Simulation summary

Formula & Space group & System & Method & Result \\
\hline
Ga4NAs2P & R3m & - & revTPSS & density of states within about 0.2 eV of the Fermi level 0.062 states/eV per atom \\
BaPdAlSi2 & I-4m2 & (100)-oriented surface, thickness t = 8.6 Å & DFT (PBEsol) & density of states within about 0.2 eV of the Fermi level 0.411 states/eV per atom \\
Mo2NbRu2Cu & P4mm & - & r2SCAN meta-GGA & density of states within about 0.2 eV of the Fermi level 0.977 states/eV per atom; Drude plasma energy (mean over directions) 6.619 eV; Drude plasma energy (in the basal plane) 7.361 eV; resistivity times mean free path, ρλ (mean over directions) 5.977 10⁻¹⁶ Ω m²; resistivity times mean free path, ρλ (in the basal plane) 4.612 10⁻¹⁶ Ω m² \\
TiMo3N4 & P2/m & +4.5% isotropic strain within the (001) plane & r2SCAN meta-GGA & density of states within about 0.2 eV of the Fermi level 0.500 states/eV per atom; energy relative to the unstrained cell 73.14 meV/atom; mean in-plane stress, positive in tension 24.27 GPa \\